Computed values

At the DFT (LDA) level, orthorhombic Fe5Al3 in #65 (uniaxial strain ∥ [001]: +1.5%, transverse dimensions constant) shows a DOS near EF (about ±0.2 eV) of 0.940 states/eV per atom, a spin polarization near the Fermi level of -30.87 %, a max. atomic spin moment ms of 1.965 μ_B, an E_strain of 3.199 meV per atom and a tension-positive uniaxial stress of 6.089 GPa.
At the strained cells' levels (r2SCAN, without spin-orbit coupling) level, Cu2ZnSiTe2S2 in C2 shows a deformation potential constant E1 for electrons of 5.8 eV.
According to PET-OMat-S+D3(BJ) (machine-learned potential), orthorhombic AgHSe in #39 has a lowest optical phonon frequency at Γ (imaginary shown as negative) of 45.33 cm^-1.
According to r2SCAN with the coupling to phonons, tetragonal CaRh2As2 in #139 (spin-orbit: if heavy) has a γ (r2SCAN, with SOC correction if any) of 10.48 mJ/(mol K²).
According to DFT-r2SCAN, orthorhombic Ta5Ru6Zn in #65 has a Ta-5d N(EF) per eV per Ta atom of 0.91, a Ru-4d N(EF) per eV per Ru atom of 0.76 and a Zn-3d N(EF) per eV per Zn atom of 0.006.
According to r2SCAN, by a search for non-collinear orders, cubic Ba3SrZn2Ir2O12 in #224 has a M_tot (noncollinear) of 0.00 μB per formula unit.
In experiments on Ba(NO2)2·H2O (P65), the C11 is 54.2 GPa (single crystal), the C12 is 27.5 GPa (single crystal), the C13 is 17.8 GPa (single crystal), the C33 is 29.9 GPa (single crystal) and the C44 is 11.2 GPa (single crystal). According to DFT-r2SCAN, hexagonal Ba(NO2)2·H2O in #170 has an elastic constant C11 of 60.6 GPa, an elastic constant C12 of 30.0 GPa, an elastic constant C13 of 16.5 GPa, an elastic constant C33 of 33.0 GPa and an elastic constant C44 of 12.9 GPa.
According to r2SCAN+SOC, hole carriers in hexagonal Ca3C3Se in #187 has a thermoelectric power at 600 K and a carrier density of 1e+18 cm⁻³ of 604 uV/K, a thermoelectric power at 600 K and a carrier density of 1e+19 cm⁻³ of 408 uV/K, a thermoelectric power at 600 K and a carrier density of 1e+20 cm⁻³ of 222 uV/K and a thermoelectric power at 600 K and a carrier density of 1e+21 cm⁻³ of 78 uV/K.
According to DFT-r2SCAN, Sc3GaC in Pm-3m (remark: without LO-TO splitting) has an ω_max(Γ) of 489 cm^-1.
According to DFT-r2SCAN, Y3NiIn2Ga3 in P-62m has an elastic constant C11 of 109 GPa, an elastic constant C12 of 58.6 GPa, an elastic constant C13 of 50.8 GPa, an elastic constant C33 of 136 GPa and an elastic constant C44 of 72.4 GPa.
At the DFT-r2SCAN level, Mg2AgAu9 in P4/mmm shows an average volume per atom of 17.3 Å³/atom.
At the DFT-r2SCAN level, Li substituting for Cu (site 1 of 3) in La2AuCu4Sn3 in C222 (1 in 12) shows a cell length a of 6.332 Å, a unit cell dimension b of 6.377 Å, a unit-cell edge length c of 10.42 Å, an average nearest-neighbor distance at the 4-coordinate dopant site of 2.667 Å and a lattice volume change on a per-atom basis of 0.567 %.
At the DFT-r2SCAN level, orthorhombic ErRuGe in #62 shows an average volume of erbium atoms by Bader partitioning of 15.4 Å^3, an average volume of ruthenium atoms by Bader partitioning of 20.8 Å^3 and an average volume of germanium atoms by Bader partitioning of 18.3 Å^3.
According to r2SCAN+rVV10 with HSE06 band edges, the cubic MgPd(100)/cubic In2O3(100) interface (remark: this method failed a lab check: a barrier's change between two metals on one substrate) has an electron injection barrier of -0.66 eV and a hole injection barrier of 3.26 eV.
According to r2SCAN+rVV10, triclinic C12H34Gd2N2O26P4 in #2 has a NN H–O separation of 0.97 Å, a NN N–H separation of 1.05 Å, a NN H–C separation of 1.09 Å, a NN C–O separation of 1.24 Å, a NN P–O separation of 1.50 Å and a NN Gd–O separation of 2.30 Å.
At the DFT-r2SCAN level, rhombohedral LiIrF6 in #148 shows a principal component of the electric field gradient at the lithium site of -0.05 ×10²¹ V/m², a magnitude of the Li quadrupole coupling constant of 0.049 MHz, a frequency of the uppermost Li NQR line of 0.025 MHz, a principal component of the electric field gradient at the fluorine site of 18.4 ×10²¹ V/m² and a fluorine electric field gradient (EFG) asymmetry parameter of 0.40.
According to DFT-r2SCAN, orthorhombic SrPtSi2 in #63 has a shear modulus of elasticity of 48.0 GPa, a tensile modulus of 124 GPa, a transverse contraction ratio of 0.29, a crystal density of 7.03 g/cc, a bulk modulus of 98.0 GPa and a universal anisotropic index of 0.23.
According to DFT-r2SCAN, tetragonal Sc3RhIr2 in #123 has a density of states at the Fermi level with spin-orbit coupling of 0.21 per eV per atom and an atomisation energy per atom including spin-orbit effects of 6.10 eV per atom.
At the DFT-HSE06 level, tetragonal Sr2IBr3 in #115 shows a calculated minimum direct energy gap of 4.888 eV and a mh* (harmonic average over directions) of 0.778 m_0.
At the r2SCAN with HSE06's shift level, a-Si-H (43 at.% H, balance Si, density 1.706 g/cm³) (remark: a learned potential made the glass; this method failed a lab check: refractive index) shows a RI at 633 nm of 2.919.
At the DFT-r2SCAN level, tetragonal Nb5ZnSb2 in #140 shows a number of 5p electrons per antimony atom in filled states of 3.4 and an antimony 5p band centre (filled states only, Fermi level at zero) of -4.28 eV.
According to r2SCAN+rVV10, tetragonal AgCuI2 (110) in #122 (remark: perhaps lowered by a distortion) has a surface energy σ of 0.19 J/m2.
At the r2SCAN with HSE06 band edges level, K_Ba in norsethite BaMg(CO3)2 in #167 (growth conditions giving the lowest defect formation energy) (remark: further charges may be stable) shows a formation energy (charge 0, Fermi level at VBM) of 0.74 eV and a formation energy (charge -1, Fermi level at VBM) of 2.22 eV.
At the DFT-r2SCAN level, LaNiNb2N4 in Cmcm shows an ε2^inter(3 eV) of 12 and an ε2^inter(5 eV) of 9.1.